Computed values

compound & symmetry & functional & remark & result \\
\hline
monoclinic KAgZrSeS2 & #11 & r²SCAN & - & rms displacement at 298 K (Zr, a) 0.111 Å; rms displacement at 298 K (Zr, b) 0.086 Å; rms displacement at 298 K (Zr, c) 0.105 Å; rms displacement at 298 K (Se, a) 0.128 Å; rms displacement at 298 K (Se, b) 0.112 Å; rms displacement at 298 K (Se, c) 0.107 Å \\
rhombohedral Y2(CN2)3 & #167 & r²SCAN & - & ratio of r2SCAN's gap to the mean electron mass 2.64 eV/mₑ \\
monoclinic Ca2GaMoO6 (calcium gallium molybdenum oxide) & #14 & r2SCAN+U & - & electron density of states mass 2.3 m_e; effective density of conduction states at 300 K 8.6e+19 per cm³; distance to the next conduction band of its spin 0.00 eV; distance to the conduction bottom of the other spin 0.56 eV; hole mass 7.3 m_e; hole density of states mass 8.1 m_e \\
Fm-3m Al(110) on Pnma LaAsTe(001) & - & r2SCAN+rVV10 with HSE06 band edges & this method failed a lab check: a barrier's change between two metals on one substrate & electron barrier 0.0802 eV; hole barrier 0.375 eV \\
Zr3Cu2Al4 & C2/m & r²SCAN & - & interband ε2 (0.5 eV) 38; interband ε2 (0.75 eV) 31; interband ε2 (1 eV) 28; interband ε2 (1.25 eV) 22; interband ε2 (1.5 eV) 20; interband ε2 (2 eV) 17 \\
Ag5Mn2Sb & I4mm & HSE06 & - & density of states within about 0.2 eV of the Fermi level 0.322 states/eV per atom; largest spin moment on one atom 4.607 μB \\
NiCu & Pnma & r²SCAN & - & electrons per atom (filled shells, Ni 3d) 8.9; band centre from the Fermi level (filled shells, Ni 3d) -1.80 eV; electrons per atom (filled shells, Cu 3d) 9.8; band centre from the Fermi level (filled shells, Cu 3d) -3.03 eV \\
orthorhombic NH4LiBeF4 & #33 & r²SCAN & - & static permittivity 6 \\